Mg₂HfO₄ (C2/m) | DFT-r2SCAN | rms displacement along one axis at 298 K (Mg): 0.073 Å | rms displacement along one axis at 298 K (Hf): 0.063 Å | rms displacement along one axis at 298 K (O): 0.077 Å
C₃H₄CuN₃S (P2₁/c) | r2SCAN+rVV10 | mean Bader charge (Cu): 0.64 e | mean Bader charge (C): 0.74 e | mean Bader charge (N): -0.98 e | mean Bader charge (H): 0.08 e | mean Bader charge (S): -0.23 e
MoMnCu₆ (P6̄m2) | N12 (remark: not the ground state) | density of states within about 0.2 eV of the Fermi level: 0.736 states/eV per atom | spin polarisation near the Fermi level: -18.12 % | largest spin moment on one atom: 3.574 μB
GeP₇ (P2₁/c) | r2SCAN shifted to the HSE06 gap | calculated onset above band gap: 0.55 eV | onset of direct absorption at 10 per μm: 2.04 eV | direct absorption at 589 nm: 12 per μm | efficiency of an ideal solar cell 0.5 μm thick by direct absorption: 18.9 %
BeZnGe₂As₄ (I4̄2m), Zn-on-Be antisite, Δμ at the growth limit of lowest defect ΔHf | r2SCAN with HSE06 band edges | formation energy with Fermi level at valence band top (charge 0): 0.22 eV
Y₂Sc₄InN₇ (R3̄m), substitutional Cd on the Sc site (site 2 of 2), 1/12 substitution | DFT-HSE06 | calculated widest gap near the Fermi level: 1.635 eV | calculated gap between filled and empty levels: 0.000 eV
FeSbTe (P21/c) | DFT-r2SCAN | states at the Fermi level: 0.13 per eV per atom
MgHgTe2 (P-4m2), electrons | r2SCAN + SOC | highest power factor over relaxation time (300 K): 3.0 ×10¹⁰ W/(m K² s) | highest power factor over relaxation time (600 K): 11 ×10¹⁰ W/(m K² s) | highest power factor over relaxation time (900 K): 21 ×10¹⁰ W/(m K² s)
Cs2Cd2SnTe4 (C2/m), -2% uniaxial strain along [100] | DFT-PBEsol | lowest optical phonon at the zone centre (negative if imaginary): 35.43 cm⁻¹ | mean electronic relative permittivity: 8.357 | long-wavelength refractive index (mean over directions): 2.891
SrMgAu₂Al₂ (P3̄m1) | SevenNet-0 (machine-learned potential) | volume: 22 Å³ per atom
BaBi₂O₆ (P3̄1m) | DFT-HSE06 | volume: 17 Å³ per atom
Tl₃BSe₃ (P2₁/m), Tl self-interstitial, Δμ at the growth limit of lowest defect ΔHf | r2SCAN+rVV10 with HSE06 band edges | formation energy with Fermi level at valence band top (charge +1): 0.81 eV | formation energy with Fermi level at valence band top (charge 0): 1.78 eV
ScCo₄Zn₈ (I4/mmm) | DFT-r2SCAN | width of hyperbolic range: 0.00 eV | mean interband ε2 from 800 to 2500 nm: 32
AgAu₁₄Bi (P4/mmm) | DFT-r2SCAN | mean Bader charge (Ag): 0.30 e | mean Bader charge (Au): -0.08 e | mean Bader charge (Bi): 0.80 e
Cu₂HgSnTeS₃ (Cm), electrons as charge carriers | HSE06 + SOC | highest power factor over relaxation time (with a coefficient of at least 100 microvolt per K, 300 K): 1.2 ×10¹⁰ W/(m K² s) | highest power factor over relaxation time (with a coefficient of at least 100 microvolt per K, 600 K): 4.1 ×10¹⁰ W/(m K² s) | highest power factor over relaxation time (with a coefficient of at least 100 microvolt per K, 900 K): 13 ×10¹⁰ W/(m K² s)
Cu₃FeS₄ (I4̄2m) | DFT-r2SCAN | largest atomic moment: 3.27 μB | magnetisation: 0.25 T | size of the spin polarisation at Fermi level: 79 % | lead of parallel spins over the best other order: 112 meV per magnetic atom